We ran r2SCAN+SOC on strontium titanium tin oxide (Sr2TiSnO6) in Fm-3m, #225 and found that its volume of the unit cell is 505.9 Å³ and its number of atoms in the cell is 40.
We ran r²SCAN on Ta6WMo5 in Immm and found that its unit-cell volume (24 atoms) is 399.1 Å³.
When magnesium titanium carbide (MgTi2C) in R-3m, #166 is calculated with r²SCAN, the cell volume (hexagonal axes, 12 atoms) is 184.3 Å³.
We ran MACE-MPA-0 (machine-learned potential) on Y3SbP2 in Immm and found that its cell volume (Z = 2) is 301.2 Å³ and its volume per atom is 25.10 Å³.
When ordered Sn0.5Ge0.5S0.25Te0.5Se0.25 in Pm, #6 is calculated with rVV10, the cell volume is 233.3 Å³, the number of atoms in the cell is 8 and the volume per atom is 29.16 Å³.
When the Mn-Pt-Pd-Co compound MnPt2PdCo2 in P4mm, #99 is calculated with GGA-PBEsol, the volume of the unit cell is 77.74 Å³ and the number of atoms in the cell is 6.
We ran PBEsol+D3 on AsCaH in P2_1/m, #11 and found that its unit-cell volume is 107.6 Å³ and its number of atoms in the cell is 6.
We ran PET-OMat-S (machine-learned potential) on the Mg-Au-Cu-Al compound Mg4AuCu2Al in C2/m, #12 (remark: doubtful) and found that its volume of the unit cell (Z = 2) is 272.5 Å³ and its volume per atom is 17.03 Å³.
When MnZnGe in F-43m is calculated with r²SCAN, the cell volume V is 205.3 Å³ and the number of formula units Z is 4.
When VZrS3Se in Cm is calculated with r2SCAN+D3(BJ)-ATM, the conventional cell volume (Z = 2) is 254.1 Å³ and the volume per atom is 21.18 Å³.
When the Sc-Mn-Co compound ScMnCo in Cmcm, #63 is calculated with r²SCAN, the unit cell volume is 363.8 Å³ and the number of formula units Z is 8.
When wurtzite AlAs in P6_3mc, #186 is calculated with LAK, the cell volume V (4 atoms) is 94.19 Å³ and the volume per atom is 23.55 Å³.
When anatase O2Ti is calculated with BEEF-vdW, the unit cell volume is 141.7 Å³, the number of formula units Z is 4 and the volume per atom is 11.81 Å³.
We ran LAK on the Pt-Cu-Al compound Pt2CuAl in P4/mmm, #123 and found that its unit-cell volume (Z = 1) is 56.74 Å³ and its volume per atom is 14.18 Å³.
We ran r²SCAN on Ag2Au4GaInMg4 in P2/m, #10 and found that its unit-cell volume is 214.2 Å³, its number of formula units Z is 1 and its volume per atom is 17.85 Å³.
When Hg6S2SeTe3 in Cm, #8 is calculated with r²SCAN, the unit cell volume is 749.5 Å³ and the number of formula units Z is 2.